DFT results

Compound	Space group	Functional	Average linear CTE at 300 K [ppm/K]	Mean Gruneisen parameter ⟨γ⟩ (300 K)	CP(T = 300 K) [J/(mol K)]	Absolute entropy at 298.15 K [J/(mol K)]
NbNi₃	Fmmm	DFT-r2SCAN	8.869	1.889	95.20	115.12